Simulation summary

Formula; Space group; Functional; Remark; Result
CsCdSbSe3; Ama2; DFT (r2SCAN); -; volume of the unit cell (Z = 4) 816.5 Å³
Sn3S5Te; P3m1; rev-vdW-DF2; -; "cell volume 219.3 Å³; number of atoms in the cell 9"
LuTlS2 (lutetium thallium sulfide); R-3m; DFT (PBEsol); -; "volume of the conventional unit cell (hexagonal axes) 288.4 Å³; number of formula units Z 3; volume per atom 24.03 Å³"
alpha-cristobalite-like CO2; P4_12_12; MACE-MPA-0 (machine-learned potential); -; "volume of the conventional unit cell 96.54 Å³; number of formula units Z 4"
Mg2HfZr7Zn2 intermetallic; I4mm; DFT (r2SCAN); -; "cell volume 522.4 Å³; number of formula units Z 2; volume per atom 21.77 Å³"
ZrPt2Se4Te2; Cm; r2SCAN+D3(BJ); -; "unit-cell volume (Z = 2) 438.3 Å³; volume per atom 24.35 Å³"
ZrRhSi (zirconium rhodium silicide); Pnma; DFT (r2SCAN); -; "unit cell volume (12 atoms) 192.0 Å³; volume per atom 16.00 Å³"
Ca3FeAlSi3O12; Ia-3; r2SCAN+U; -; "unit cell volume 1710 Å³; number of formula units Z 8; volume per atom 10.69 Å³"
Sc2Ti2MoAl3 intermetallic; I-4m2; DFT (r2SCAN); -; "unit cell volume (16 atoms) 277.8 Å³; volume per atom 17.36 Å³"
Sr2Au4ZnAgAl4; C2/m; hybrid DFT (HSE06); -; unit cell volume (Z = 2) 509.6 Å³
Sr2Au2Bi intermetallic; P4/mbm; HSEsol; -; unit cell volume (10 atoms) 277.8 Å³
Rb3GdSc2O6 (rubidium gadolinium scandium oxide); I-42d; hybrid DFT (HSE06); -; conventional cell volume (Z = 4) 978.2 Å³
Ca2RhIrO6 (calcium rhodium iridium oxide); C2/m; DFT (r2SCAN); -; "cell volume 224.2 Å³; number of formula units Z 2"
BaAl2H8; R-3m; DFT (r2SCAN); -; cell volume (hexagonal axes, 33 atoms) 434.6 Å³
Gd5Si3; P63/mcm; r2SCAN+D3; -; "cell volume V 401.0 Å³; number of formula units Z 2; volume per atom 25.06 Å³"
CoNiCuAl3; Cmcm; DFT (PBEsol); -; cell volume V (24 atoms) 291.9 Å³
PtPdGe2 (platinum palladium germanide); Pmn2_1; DFT (PBEsol); -; unit cell volume (Z = 2) 128.0 Å³
LaYF6; P2/m; PW91; -; "unit cell volume (Z = 1) 131.6 Å³; volume per atom 16.44 Å³"
Cd3ZnS4 (cadmium zinc sulfide); Cm; DFT-LDA; -; "cell volume 361.9 Å³; number of atoms in the cell 16; volume per atom 22.62 Å³"
Y4CoTe (yttrium cobalt telluride); Pnma; DFT (r2SCAN); -; "volume of the unit cell 631.0 Å³; number of atoms in the cell 24"
ScHf2Zn3 intermetallic; P4/mmm; DFT (r2SCAN); -; "unit cell volume 107.2 Å³; number of atoms in the cell 6; volume per atom 17.87 Å³"
Ta2Nb2N5 (tantalum niobium nitride); Cm; DFT (PBEsol); -; unit cell volume (18 atoms) 198.4 Å³
diamond-cubic Ge; Fd-3m; DFT (PBE); -; "unit cell volume 191.8 Å³; number of atoms in the cell 8"
Li6MnSe4 (lithium manganese selenide); P6_3mc; DFT (r2SCAN); -; unit cell volume (Z = 2) 420.9 Å³
SrZrO3; Pnma; PBE0; -; unit cell volume (Z = 4) 275.8 Å³
MgHg3S4; R3m; DFT (PBEsol); -; "cell volume (hexagonal axes) 592.8 Å³; number of formula units Z 3"
Zr4RuCu; Cmmm; DFT (r2SCAN); -; "unit cell volume (12 atoms) 230.2 Å³; volume per atom 19.18 Å³"
In4NPAs2; I-4; SG4; -; "conventional cell volume 377.3 Å³; number of atoms in the cell 16"
Nb3Pt4Sn4 intermetallic; Pmm2; DFT (r2SCAN); -; volume of the conventional unit cell (Z = 1) 242.0 Å³
MgMnB4 (magnesium manganese boride); P6/mmm; DFT (r2SCAN); -; volume of the conventional unit cell (6 atoms) 52.62 Å³
perovskite YCrO3; -; DFT (r2SCAN); -; volume of the unit cell (20 atoms) 218.2 Å³
Mn5CuSe6 (manganese copper selenide); R-3; MACE-MPA-0 (machine-learned potential); not the ground state; volume of the conventional unit cell (hexagonal axes, 36 atoms) 707.8 Å³